## CoPd2S4 (space group Imma)
r2SCAN results
interband ε2 (0.5 eV): 22
interband ε2 (0.75 eV): 15
interband ε2 (1 eV): 23
interband ε2 (1.25 eV): 27
interband ε2 (1.5 eV): 23
interband ε2 (2 eV): 18

## Ag7Al5Ba (space group Imm2)
r2SCAN results
interband ε2 (3 eV): 10
interband ε2 (5 eV): 4.7

## Ag6BaSn2 (space group P4/mmm)
r2SCAN results
interband ε2 (0.5 eV): 42
interband ε2 (0.75 eV): 48
interband ε2 (1 eV): 32
interband ε2 (1.25 eV): 26
interband ε2 (1.5 eV): 15
interband ε2 (2 eV): 17

## Y2NiPt4Si3 (space group P-4m2)
r2SCAN results
interband ε2 (3 eV): 9.3
interband ε2 (5 eV): 8.6

## Al2HfPd4Y (space group P-6m2)
r2SCAN results
interband ε2 (3 eV): 13
interband ε2 (5 eV): 6.9

## Ti2Zn (space group Cmcm)
r2SCAN results
interband ε2 (3 eV): 16
interband ε2 (5 eV): 6.7

## Al3Au7 (space group P63mc)
r2SCAN results
interband ε2 (3 eV): 11
interband ε2 (5 eV): 4.6

## Ce2Mo2C3 (space group C2/m)
r2SCAN results
interband ε2 (3 eV): 13
interband ε2 (5 eV): 12